Calculated properties

monoclinic Cu2ZnGeTe3S (space group #8), +1.2% uniaxial strain parallel to [010] by PBEsol -> volume 24 Å³ per atom
hexagonal LaTaGe3 (space group #194) by r²SCAN -> states at the Fermi level 0.47 per eV per atom
triclinic C13H7CdNO5 (space group #2) by r2SCAN+rVV10 shifted to the HSE06 gap -> onset of direct absorption at 1 per μm 4.00 eV, computed onset above band gap 0.03 eV, onset of direct absorption at 10 per μm 4.06 eV, direct absorption at 589 nm 0.00 per μm, efficiency of an ideal solar cell 0.5 μm thick by direct absorption 0.0 %
MgCdO2 (space group Cm), F on O's site, site 2a at 0.31 0 0.46 by r2SCAN with HSE06 band edges -> transition level above valence band (+1/0) 2.36 eV, transition level below conduction band (+1/0) 0.06 eV
rock-salt caesium bromide, electrons as charge carriers by HSE06+SOC -> highest power factor over relaxation time (300 K) 2.5 ×10¹⁰ W/(m K² s), highest power factor over relaxation time (600 K) 7.1 ×10¹⁰ W/(m K² s), highest power factor over relaxation time (900 K) 19 ×10¹⁰ W/(m K² s)
rhombohedral W2TiSi2C5 (space group #160), Ge-on-Si substitution (site 2 of 2), on 1 of 8 sublattice sites by r²SCAN -> substitution energy 1.2 eV
trigonal La9Rh4Ir2 (space group #165) by r²SCAN -> electrons per atom (filled shells, Ir 5d) 8.0, band centre from the Fermi level (filled shells, Ir 5d) -2.71 eV
rhombohedral B6Se (space group #166) by HSE06 -> computed least direct gap 2.14 eV
hexagonal Mo2Fe3Si (space group #194) by r²SCAN -> field gradient Vzz (Si) -2.33 ×10²¹ V/m², field gradient's asymmetry (Si) 0.00
LiCuZrSeS2 (space group Cmcm) by r²SCAN -> hole mass (along a) 0.21 m_e, hole mass (along c) 0.73 m_e, hole mass (along b) 7.2 m_e
NaNiO6I (space group P312), (11-20) surface, 9.9 Å film by EV93 -> net moment 0.1 μB per atom
tetragonal Sr2LaFe2O7 (space group #139) by r2SCAN+U -> electrons per atom (filled shells, O 2p) 5.1, band centre from the Fermi level (filled shells, O 2p) -3.14 eV
orthorhombic NiB(111) deposited on trigonal Pr2O2S(01-11) by r2SCAN+rVV10 -> shortest distance across 1.43 Å, interface dipole 1.94 eV
cubic PdNbSe (space group #198) by MACE-MPA-0 (machine-learned potential) -> energy of formation -0.2 eV per atom
trigonal C6H16ClN (space group #159), external pressure of 2 GPa by HSE06+BSE -> binding energy of the lowest direct exciton 1.435 eV, energy of the lowest bright exciton 6.446 eV, refractive index at 589 nm with excitons 1.734
cubic TiRuRhIn (space group #216) by PBEsol (remark: without LO-TO splitting) -> top optical phonon 215 cm⁻¹
tetragonal Sr2TiSnO6 (space group #87) by DD-PBE0 -> computed band gap 5.3 eV
monoclinic Li2Ga2Se3Te (space group #5), biaxial ε_∥ = -2%, (010) plane by PBEsol -> lowest optical phonon at the zone centre (negative if imaginary) 58.50 cm⁻¹, mean electronic relative permittivity 6.504, long-wavelength refractive index (mean over directions) 2.550
tetragonal Li5La5Si4N12 (space group #117), Li antisite on the La site, Wyckoff position 2d (0, 0.5, 0.5) by r2SCAN with HSE06 band edges (remark: further charges may be stable) -> transition level above valence band (-1/-2) 1.05 eV, transition level below conduction band (-1/-2) 2.49 eV
tetragonal Ti2Fe2Rh2InAl (space group #115) by r²SCAN -> bulk over shear modulus 2.25, longitudinal sound speed 5.63 km/s, transverse sound speed 2.98 km/s, mean sound speed 3.33 km/s, Debye temperature 407 K, minimum lattice thermal conductivity 1.1 W/(m K)
tetragonal Ca2MnO3 (space group #139) by r2SCAN+U -> energy above hull 27 meV/atom, density 3.94 g/cm³
R-3m NaHF2(11-20) on P63mc AlN(11-20) by r2SCAN+rVV10 with HSE06 band edges -> valence offset (film less substrate) -4.62 eV, conduction offset (film less substrate) -0.855 eV
monoclinic Ta3RuCN3 (space group #6) by r²SCAN -> computed band gap 0.0 eV
monoclinic C30H18 (space group #15) by rVV10 -> mean electron mass 1.20 electron masses
K3SmAs2S8 (space group C2/c) by r2SCAN+rVV10 -> mean Bader charge (K) 0.84 e, mean Bader charge (Sm) 1.97 e, mean Bader charge (As) 1.21 e, mean Bader charge (S) -0.86 e
HfSnGeS4 (space group Pnma) by r2SCAN+rVV10 -> shear modulus 20 GPa, Young's modulus 51 GPa
Fddd Sc2S3(001) on Fd-3m Bi2Sn2O7(110) by r2SCAN+rVV10 with HSE06 band edges -> valence offset (film less substrate) 1.11 eV, conduction offset (film less substrate) -0.469 eV
monoclinic Ta4Pd3Au (space group #6) by WC -> density of states within about 0.2 eV of the Fermi level 0.706 states/eV per atom
monoclinic Sr3MoO6 (space group #12), external pressure of 20 GPa by HSE06 -> lattice constant a 9.596 Å, lattice constant b 5.553 Å, lattice constant c 5.822 Å, density 5.840 g/cm³, mean distance to the nearest neighbour 2.018 Å, shortest distance from O to its first shell of neighbours 1.871 Å
hexagonal CaYMg14 (space group #187) by r²SCAN -> states at the Fermi level per eV per atom of its element (Ca 3d) 0.68, states at the Fermi level per eV per atom of its element (Y 4d) 1.50
tetragonal Sr2ZrSnO6 (space group #123) by PBEsol -> energy of formation -2.8 eV per atom
cubic Nd3Ga (space group #221) by r²SCAN -> nearest neighbours (Nd–Ga) 3.43 Å, nearest neighbours (Nd–Nd) 3.43 Å